Computed values

r²SCAN gives YPd3Ag2Hg (space group Cmmm) a cell volume (Z = 4) of 496.2 Å³.
r²SCAN predicts that CFe$_3$Ti$_5$ (space group P4/mmm, #123) has a cell volume (9 atoms) of 117.6 Å³ and a volume per atom of 13.07 Å³.
rev-vdW-DF2 gives Bi$_2$O$_4$Sr (space group C2/m, #12) a cell volume (Z = 4) of 509.9 Å³.
GGA-PBEsol predicts that Cl$_3$TlZn (space group C2/m, #12) has a cell volume of 544.1 Å³, a number of atoms in the cell of 20 and a volume per atom of 27.21 Å³.
r²SCAN predicts that In$_2$Ir$_2$Nb$_3$PdZn (space group Amm2, #38) has a cell volume of 301.3 Å³ and a number of formula units Z of 2.
GGA-PBE gives BaCNiPd$_3$ (space group Pnma, #62) a cell volume (24 atoms) of 401.3 Å³.
HSE predicts that MoRu$_2$Si (space group P4/mmm, #123) has a cell volume (Z = 1) of 52.84 Å³ and a volume per atom of 13.21 Å³.
PBE+U gives Na4AuNiO5 (space group Cmcm) a cell volume (Z = 4) of 593.1 Å³.
r²SCAN gives CoCuW (space group Imm2, #44) a cell volume (6 atoms) of 74.15 Å³.
r²SCAN gives BaIrSm (space group P4/nmm, #129) a cell volume of 182.3 Å³, a number of atoms in the cell of 6 and a volume per atom of 30.38 Å³.
rVV10 gives NdIr2 (space group Fd-3m) a cell volume of 469.2 Å³, a number of formula units Z of 8 and a volume per atom of 19.55 Å³.
rev-vdW-DF2 predicts that Te$_5$Th (space group Cmcm, #63) has a cell volume (24 atoms) of 909.1 Å³.
r²SCAN predicts that La5RhIn2 (space group Pbam) has a cell volume of 516.0 Å³, a number of formula units Z of 2 and a volume per atom of 32.25 Å³.
r²SCAN gives Ni$_3$Si$_4$ (space group C2/m, #12) a cell volume of 174.8 Å³, a number of atoms in the cell of 14 and a volume per atom of 12.48 Å³.
r2SCAN+rVV10 predicts that MgN$_2$Sc$_4$Ti$_2$Zn (space group I4/mmm, #139) has a cell volume of 324.5 Å³ and a number of formula units Z of 2.
PET-OMat-S (machine-learned potential) gives Ta3W6NbMo2 (space group Immm) a cell volume (24 atoms) of 400.4 Å³.
MACE-MPA-0 (machine-learned potential) predicts that Ba2RuSnO6 (space group P4/mmm) has a cell volume (10 atoms) of 141.1 Å³.
SevenNet-0+D3(BJ) (machine-learned potential) gives tetragonal perovskite barium metatitanate a cell volume of 65.54 Å³ and a number of formula units Z of 1.
MACE-MPA-0 (machine-learned potential) gives Mg3Ni2In2 (space group R-3m) a cell volume (hexagonal axes, 21 atoms) of 380.0 Å³ and a volume per atom of 18.10 Å³.
PET-OMat-S (machine-learned potential) gives RuPtPdNi (space group Pmmm) a cell volume (4 atoms) of 55.69 Å³.
TM predicts that MnMoTa$_8$ (space group P$\bar{1}$, #2) has a cell volume of 169.4 Å³ and a number of atoms in the cell of 10.
r²SCAN gives hexagonal delafossite CuO$_2$Sc a cell volume (Z = 2) of 102.6 Å³.
PBE+U gives Bi$_4$Ga$_7$MnO$_{18}$ (space group P2, #3) a cell volume (Z = 1) of 410.4 Å³.
r2SCAN+U predicts that F$_6$InTi (space group P$\bar{1}$, #2) has a cell volume of 113.1 Å³, a number of atoms in the cell of 8 and a volume per atom of 14.14 Å³.